{"formula": "orthorhombic Sr3TiMoO7", "sg": "Imm2, orthorhombic", "xc": "r2SCAN+U", "hydrostatic bulk modulus [GPa]": 154}